Simulation summary

crystal; symmetry; method; formation energy per atom [eV atom⁻¹]; experiment
KLa5S8; I-4; r²SCAN; -2.4; -
AgAlS2; C2/c; r²SCAN; -0.8; -
AlAsPTl; P-4m2; r²SCAN; -0.3; -
Mg2Rh3In; P4/mmm; r²SCAN; -0.5; -
ZrMnZn3Cu; R3m; r²SCAN; -0.2; -
cadmium manganese oxide (CdMn₂O₄); I4₁/amd; r²SCAN; -1.9; -
thorium silicide (ThSi₂); P6/mmm; r²SCAN; -0.6; formation enthalpy -174.1 kJ/mol (hexagonal, 298 K)
ReSe₂Te₂Ti; C2/m; vdW-DF2; -0.4; -